Computed values

r²SCAN run on monoclinic Pd₂AgSn₈ (space group #12) finished: E_hull = 136 meV/atom, atomization energy per atom = 3.43 eV/atom, DOS at the Fermi level = 0.41 per eV per atom, bare Sommerfeld coefficient = 10.8 mJ/(mol K²), crystallographic density Dx = 7.86 g cm⁻³, formation energy E_f calculated with spin–orbit coupling (SOC) = -0.044 eV/atom
PBEsol+DMFT run on trigonal MoRu₆Co₃ (space group #156) finished: electronic specific-heat coefficient γ = 58.49 mJ/(mol K²)
PBEsol+DMFT run on D019 Fe₃Sn finished: electronic specific-heat coefficient γ = 187.56 mJ/(mol K²)
r²SCAN run on Cu2NiGe (space group I4/mmm) finished: E_hull = 84 meV/atom, atomization energy per atom = 4.13 eV/atom, DOS at the Fermi level = 0.34 per eV per atom, bare Sommerfeld coefficient = 3.24 mJ/(mol K²), crystallographic density Dx = 9.06 g cm⁻³
r²SCAN run on tetragonal Sr₂Pd₄As₃P (space group #115) finished: E_hull = 30 meV/atom, atomization energy per atom = 4.03 eV/atom, DOS at the Fermi level = 0.49 per eV per atom, bare Sommerfeld coefficient = 11.5 mJ/(mol K²), crystallographic density Dx = 7.27 g cm⁻³
r²SCAN run on orthorhombic TiAsTe (space group #71) finished: phonon entropy at 50 K = 7.2 J/(mol K), phonon entropy at 100 K = 29.4 J/(mol K), phonon entropy at 200 K = 68.4 J/(mol K), phonon entropy at 298 K = 95.4 J/(mol K), phonon entropy at 600 K = 146.1 J/(mol K), phonon entropy at 1000 K = 183.9 J/(mol K)
r²SCAN, quasi-harmonic to first order, at constant pressure, with the electrons' part, if any run on orthorhombic Y₁₁Mg₉Ni₄ (space group #65) finished: r2SCAN-calculated heat capacity Cp at 300 K = 595 J/(mol K)
r²SCAN+rVV10 run on Ge₃₈S₆₂ glass (remark: a learned potential made the glass) finished: phonon entropy Sph (T = 300 K) = 3.74 k_B per atom, zero-point energy per atom = 40.9 meV/atom
PBEsol+DMFT run on rhombohedral CrMoO₄ (space group #160), 1 + 1 superlattice finished: electronic specific-heat coefficient γ = 2.688 mJ/(mol K²)
r²SCAN, quasi-harmonic to first order, at constant pressure, with the electrons' part, if any run on D019 Ni₃In finished: r2SCAN-calculated heat capacity Cp at 300 K = 98.0 J/(mol K)
r²SCAN run on monoclinic Tb₂OS₂ (space group #14) finished: CV at 50 K = 27.5 J/(mol K), CV at 100 K = 63.0 J/(mol K), CV at 200 K = 98.0 J/(mol K), CV at 298 K = 110.5 J/(mol K), CV at 600 K = 121.0 J/(mol K), CV at 1000 K = 123.5 J/(mol K)
PBEsol+DMFT run on trigonal TiNb₃S₄Se₄ (space group #156), at 4.5 GPa finished: electronic specific-heat coefficient γ = 25.19 mJ/(mol K²)
r²SCAN run on monoclinic Cu₂Sc₂Ge₄O₁₃ (space group #11) finished: CV at 50 K = 57 J/(mol K), CV at 100 K = 158 J/(mol K), CV at 200 K = 300 J/(mol K), CV at 298 K = 380 J/(mol K), CV at 600 K = 475 J/(mol K), CV at 1000 K = 504 J/(mol K)
r²SCAN run on rhombohedral Sc₄IrAu₂Zn (space group #166) finished: E_hull = 18 meV/atom, atomization energy per atom = 4.75 eV/atom, DOS at the Fermi level = 0.60 per eV per atom, bare Sommerfeld coefficient = 11.36 mJ/(mol K²), crystallographic density Dx = 9.33 g cm⁻³, formation energy E_f calculated with spin–orbit coupling (SOC) = -0.822 eV/atom
r²SCAN run on Sc2HfZnN (space group P4/mmm) finished: E_hull = 49 meV/atom, atomization energy per atom = 5.15 eV/atom, DOS at the Fermi level = 0.37 per eV per atom, bare Sommerfeld coefficient = 4.30 mJ/(mol K²), crystallographic density Dx = 6.93 g cm⁻³, formation energy E_f calculated with spin–orbit coupling (SOC) = -1.017 eV/atom
PBEsol+DMFT run on tetragonal Co₂NiPt₇Pd₂ (space group #107) finished: electronic specific-heat coefficient γ = 168.5 mJ/(mol K²)
r²SCAN+rVV10 run on monoclinic Tl₂HgSbS₄ (space group #5) finished: E_hull = 77 meV/atom, atomization energy per atom = 2.85 eV/atom, DOS at the Fermi level = 0.31 per eV per atom, bare Sommerfeld coefficient = 5.76 mJ/(mol K²), crystallographic density Dx = 7.08 g cm⁻³, formation energy E_f calculated with spin–orbit coupling (SOC) = -0.249 eV/atom
r²SCAN run on hexagonal La₃RhIn₂Al₃ (space group #189) finished: E_hull = 76 meV/atom, atomization energy per atom = 4.31 eV/atom, DOS at the Fermi level = 0.60 per eV per atom, bare Sommerfeld coefficient = 12.78 mJ/(mol K²), crystallographic density Dx = 6.18 g cm⁻³
r²SCAN+rVV10 run on LiBaPaSe3 (space group P21/m) finished: E_hull = 37 meV/atom, atomization energy per atom = 4.91 eV/atom, DOS at the Fermi level = 0.10 per eV per atom, bare Sommerfeld coefficient = 1.38 mJ/(mol K²), crystallographic density Dx = 6.18 g cm⁻³, formation energy E_f calculated with spin–orbit coupling (SOC) = -1.775 eV/atom
PBEsol+DMFT run on hcp Co (space group P63/mmc), +3% shear strain between [1-100] and [0001] finished: electronic specific-heat coefficient γ = 12.88 mJ/(mol K²); vs experiment: unstrained Co (P63/mmc): Sommerfeld coefficient 4.73 mJ/(mol K²) (low-temperature specific heat)
r²SCAN+rVV10 run on Zn2SnSe4 (space group I-42m) finished: phonon entropy at 50 K = 38.5 J/(mol K), phonon entropy at 100 K = 101.5 J/(mol K), phonon entropy at 200 K = 198.8 J/(mol K), phonon entropy at 298 K = 263.9 J/(mol K), phonon entropy at 600 K = 382.2 J/(mol K), phonon entropy at 1000 K = 471.1 J/(mol K)
r²SCAN run on monoclinic Au₈Ga₂Sn (space group #12) finished: E_hull = 56 meV/atom, atomization energy per atom = 3.35 eV/atom, DOS at the Fermi level = 0.30 per eV per atom, bare Sommerfeld coefficient = 7.7 mJ/(mol K²), crystallographic density Dx = 14.7 g cm⁻³, formation energy E_f calculated with spin–orbit coupling (SOC) = -0.051 eV/atom
r²SCAN run on orthorhombic Ir₅AuZn₆ (space group #71) finished: E_hull = 37 meV/atom, atomization energy per atom = 4.19 eV/atom, DOS at the Fermi level = 0.34 per eV per atom, bare Sommerfeld coefficient = 9.7 mJ/(mol K²), crystallographic density Dx = 15.57 g cm⁻³, formation energy E_f calculated with spin–orbit coupling (SOC) = -0.190 eV/atom
PET-OMAD-S (machine-learned potential) run on alpha-Sn (space group Fd-3m) finished: Cp at 300 K = 24.21 J/(mol K), entropy at 298.15 K = 45.16 J/(mol K); vs experiment: heat capacity 25.8 J/(mol K) (grey, 298 K), standard entropy 44 J/(mol K) (α, cubic)
PBEsol+DMFT run on ScFe6Ge4 (space group R-3m), (0001) surface, 6.5 Å film (remark: not the ground state) finished: electronic specific-heat coefficient γ = 331.4 mJ/(mol K²)
r²SCAN run on orthorhombic Sr₃In₈Sn₃ (space group #71) finished: E_hull = 42 meV/atom, atomization energy per atom = 2.84 eV/atom, DOS at the Fermi level = 0.34 per eV per atom, bare Sommerfeld coefficient = 11.3 mJ/(mol K²), crystallographic density Dx = 6.29 g cm⁻³, formation energy E_f calculated with spin–orbit coupling (SOC) = -0.385 eV/atom
r²SCAN run on tetragonal Sc₂WRh₉ (space group #123) finished: E_hull = 16 meV/atom, atomization energy per atom = 5.95 eV/atom, DOS at the Fermi level = 0.88 per eV per atom, bare Sommerfeld coefficient = 24.8 mJ/(mol K²), crystallographic density Dx = 11.4 g cm⁻³, formation energy E_f calculated with spin–orbit coupling (SOC) = -0.528 eV/atom
r²SCAN run on hexagonal BaPd₂Si (space group #194) finished: E_hull = 48 meV/atom, atomization energy per atom = 4.43 eV/atom, DOS at the Fermi level = 0.57 per eV per atom, bare Sommerfeld coefficient = 5.32 mJ/(mol K²), crystallographic density Dx = 6.91 g cm⁻³
r²SCAN run on VCr2Pt8 (space group Immm) finished: E_hull = 100 meV/atom, atomization energy per atom = 5.53 eV/atom, DOS at the Fermi level = 0.58 per eV per atom, bare Sommerfeld coefficient = 15.2 mJ/(mol K²), crystallographic density Dx = 16.77 g cm⁻³, formation energy E_f calculated with spin–orbit coupling (SOC) = -0.319 eV/atom
r²SCAN run on monoclinic MnNi₂Zn₂ (space group #12) finished: E_hull = 48 meV/atom, atomization energy per atom = 3.30 eV/atom, DOS at the Fermi level = 0.40 per eV per atom, bare Sommerfeld coefficient = 4.75 mJ/(mol K²), crystallographic density Dx = 8.29 g cm⁻³
a learned potential, harmonic, on a structure that the potential relaxed and DFT didn't run on La3YGa4O12 (space group R3c) finished: edge ratio ν_high/ν_low of the lowest-lying vibrational band gap predicted by an ML potential (1 for a gapless spectrum) = 1.04, EZP (ML potential) = 61.6 meV/atom, vibrational contribution to the entropy at T = 298 K (ML potential) = 418 J/(mol K)
r²SCAN run on Sr2Mg4AgAu3 (space group P-4m2) finished: E_hull = 46 meV/atom, atomization energy per atom = 2.88 eV/atom, DOS at the Fermi level = 0.47 per eV per atom, bare Sommerfeld coefficient = 11.0 mJ/(mol K²), crystallographic density Dx = 6.70 g cm⁻³, formation energy E_f calculated with spin–orbit coupling (SOC) = -0.530 eV/atom